Task: estimate the PBE0 result for N substituting for O next to Y substituting for Al (N_O–Y_Al) in α-Al2O3 in #167.
Answer: transition level above valence band (+1/0) 2.18 eV and transition level above valence band (0/-1) 3.67 eV

Q: What does DFT (r2SCAN) give for UBC in #63?
A: The shear modulus is 142 GPa, the Young's modulus is 340 GPa, the Poisson ratio is 0.20, the density is 11.9 g/cm³, the hydrostatic bulk modulus is 187 GPa and the universal anisotropy index is 0.23.

Q: What does DFT (r2SCAN) give for MnPdGe in P-62m?
A: The shear modulus is 36 GPa and the Young's modulus is 99 GPa.

Q: What does rVV10 give for Pt3S2Se4 in P-3m1?
A: The lowest optical phonon at the zone centre (negative if imaginary) is 27.83 cm⁻¹.

Task: estimate the r²SCAN+rVV10 result for the (10-11) surface of V6Fe7 in R-3m (7.8 Å film) (remark: doubtful).
Answer: work function 4.13 eV

Q: What does DFT (r2SCAN) give for WLaO4Br in #12?
A: The electron mass (along a) is 1.5 m_e, the electron mass (along b) is 1.8 m_e and the electron mass (normal to the ab plane) is 2.3 m_e.

Task: estimate the AM05 result for BaMgSi in #129.
Answer: density of states within about 0.2 eV of the Fermi level 0.763 states/eV per atom

Q: What does r²SCAN+rVV10 give for Bi2ZnSrNa2 in #26?
A: The calculated band gap is 0.00 eV.

Task: estimate the hybrid DFT (HSE06) result for the (10-11) surface of CaMgMnF6 in P-31c (ending in F (out of MgF) over F, Mn and MgF, from the bulk band edges).
Answer: surface ionization energy 7.68 eV

Task: estimate the hybrid DFT (HSE06) result for Y substituting for Si (Y_Si) in amorphous Si42.86N57.14 (remark: this method failed its lab check in oxides; a learned potential made the glass; the carrier often lies away from the defect).
Answer: standard deviation over sites of the transition level above valence band (0/-1) 0.27 eV

Task: estimate the r²SCAN with HSE06 band edges result for a Cs vacancy defect (Vac_Cs) in LiCsSO4 in #62 (under the most favorable growth conditions for the defect) (remark: further charges may be stable; The perfect crystal gains by a distortion that a defect or a carrier set off in another calculation, so it is probably unstable at 0 K, and these numbers are for the undistorted form).
Answer: formation energy with Fermi level at valence band top (charge 0) 1.05 eV and formation energy with Fermi level at valence band top (charge -1) 2.76 eV

Task: estimate the HSE06+BSE result for TlScF6 in R-3.
Answer: binding energy of the lowest direct exciton 2.244 eV, energy of the lowest bright exciton 4.192 eV and refractive index at 589 nm with excitons 1.624

Task: estimate the r²SCAN+U result for Pr2NiO4 in Cmce (remark: 4f levels left out).
Answer: calculated least direct gap 3.13 eV

Task: estimate the PBEsol, with the gap widened to HSE06's result for BN in #194 (carriers: holes).
Answer: electronic permittivity with the gap widened to HSE06's 3.5 and static permittivity with the gap widened to HSE06's 4.8

Q: What does DFT (r2SCAN) give for CuEr3GeS7 in #173?
A: The rms displacement along one axis at 298 K (Er) is 0.092 Å, the rms displacement along one axis at 298 K (Cu) is 0.112 Å, the rms displacement along one axis at 298 K (Ge) is 0.081 Å and the rms displacement along one axis at 298 K (S) is 0.089 Å.

Task: estimate the HSE06 + spin-orbit coupling result for CuAl2AsSe2 in I-4m2.
Answer: undoped Seebeck coefficient (900 K) -539 μV/K

Q: What does HSE06 + spin-orbit coupling give for holes in Y3Mg2Sb3O14 in R-3m?
A: The highest power factor over relaxation time (300 K) is 29 ×10¹⁰ W/(m K² s), the highest power factor over relaxation time (600 K) is 41 ×10¹⁰ W/(m K² s) and the highest power factor over relaxation time (900 K) is 43 ×10¹⁰ W/(m K² s).

Task: estimate the r²SCAN+rVV10 result for a film of PtGe(001) (Pnma) on MgCl2(0001) (P-3m1).
Answer: shortest distance across 3.37 Å and interface dipole 0.284 eV

Q: What does PBEsol+SOC give for rock-salt SrPo?
A: The calculated smallest direct gap is 0.805 eV.

Task: estimate the DFT (r2SCAN) result for Sr3LuIrO6 in R-3c.
Answer: quadrupole coupling size (Lu) 2959 MHz, highest NQR line (Lu) 634 MHz, field gradient Vzz (O) 8.09 ×10²¹ V/m², field gradient's asymmetry (O) 0.13, quadrupole coupling size (O) 5.01 MHz and highest NQR line (O) 1.50 MHz

Q: What does r²SCAN+rVV10 give for a film of W2B(211) (I4/mcm) on GeTe(100) (Fm-3m) (remark: this method failed a lab check: work of separation)?
A: The work of separation is 2.46 J/m².

Q: What does DD-RSH-CAM give for Sb on Ge's site in SnGeO4 in I41md?
A: The transition level above valence band (+1/0) is 4.35 eV and the transition level below conduction band (+1/0) is 0.01 eV.

Q: What does r²SCAN+rVV10 give for Ba3GaAs in C2/m?
A: The nearest neighbours (Ga–Ga) is 2.76 Å, the nearest neighbours (Ba–Ga) is 3.27 Å and the nearest neighbours (Ba–As) is 3.28 Å.

Task: estimate the r²SCAN+D3(BJ) result for Nb2WS4Se2 in #156.
Answer: volume 20.3 Å³ per atom